Formula	Space group	System	Theory	Remark	Result
bixbyite In₂O₃	Ia3̄, no. 206	molybdenum-on-indium substitution neighboring a fluorine-on-oxygen substitution	PBE0	-	binding energy (positive if they attract) (F_O(+1) + Mo_In(+3) → F_O–Mo_In(+4)) -1.13 eV; binding energy (positive if they attract) (F_O(+1) + Mo_In(+2) → F_O–Mo_In(+3)) -0.82 eV; binding energy (positive if they attract) (F_O(+1) + Mo_In(+1) → F_O–Mo_In(+2)) -0.48 eV
wurtzite ZnO	P63mc	N on O's site next to Na on Zn's site	DFT (r2SCAN)	a level of Na_Zn may be missing	binding energy (positive if they attract) (N_O(0) + Na_Zn(-1) → N_O–Na_Zn(-1)) 0.20 eV
cubic O₃Y₂	Ia3̄, no. 206	silicon-on-yttrium substitution neighboring a fluorine-on-oxygen substitution	DFT (r2SCAN)	-	binding energy (positive if they attract) (F_O(+1) + Si_Y(+2) → F_O–Si_Y(+3)) 0.13 eV; binding energy (positive if they attract) (F_O(+1) + Si_Y(+1) → F_O–Si_Y(+2)) 0.34 eV; binding energy (positive if they attract) (F_O(+1) + Si_Y(-1) → F_O–Si_Y(0)) 1.08 eV; binding energy (positive if they attract) (F_O(0) + Si_Y(-1) → F_O–Si_Y(-1)) 1.15 eV; binding energy (positive if they attract) (F_O(-1) + Si_Y(-1) → F_O–Si_Y(-2)) 0.93 eV
CdTe	-	hydrogen interstitial defect neighboring a hydrogen interstitial defect	hybrid DFT (HSE06)	-	binding energy (positive if they attract) (Fermi level at the valence band's top) -0.02 eV; binding energy (positive if they attract) (Fermi level at mid-gap) 1.50 eV; binding energy (positive if they attract) (Fermi level at the conduction band's bottom) 2.32 eV; binding energy (positive if they attract) (between neutral defects) 3.01 eV